Calculated properties

Task: estimate the Boltzmann equation in r2SCAN result for rhombohedral ZnGe(BO3)2 (R-3, #148) (temperature: 300, grain: 20).
Answer: Tr(κ_L)/3 at room temperature from DFT (r2SCAN) and the Boltzmann transport equation 11.33 W/(m K), lattice thermal conductivity along the least conductive direction at room temperature (BTE, r2SCAN) 8.77 W/(m K), κ_L anisotropy (max/min) at room temperature from the r²SCAN phonon BTE 1.44, average phonon linewidth-to-frequency ratio at room temperature from the Boltzmann transport equation with r2SCAN 1.14 %, coherence fraction κ_C/(κ_P + κ_C) at room temperature from r2SCAN BTE calculations 2.64 % and average lattice thermal conductivity at room temperature for a grain size of 20 nm (r2SCAN) 4.8 W/(m K)

Q: What does Boltzmann equation in r2SCAN give for hexagonal CaGeSeO6 (P-6c2, #188) (temperature: 300)?
A: The Tr(κ_L)/3 at room temperature from DFT (r2SCAN) and the Boltzmann transport equation is 15.08 W/(m K), the smallest principal value of the lattice thermal conductivity tensor at room temperature calculated with the r²SCAN functional is 7.50 W/(m K), the κ_L anisotropy (max/min) at room temperature from the r²SCAN phonon BTE is 2.51, the average phonon linewidth-to-frequency ratio at room temperature from the Boltzmann transport equation with r2SCAN is 0.91 % and the coherence fraction κ_C/(κ_P + κ_C) at room temperature from r2SCAN BTE calculations is 2.01 %.